First-principles data

* tetragonal PbSrN2 (I-42d, no. 122): WC unit-cell volume 294.6 Å³, number of formula units Z 4